When hexagonal BaCuSb [P63/mmc, No. 194] is calculated with r2SCAN+rVV10, the volume of the conventional unit cell (6 atoms) is 172.2 Å³ and the volume per atom is 28.70 Å³.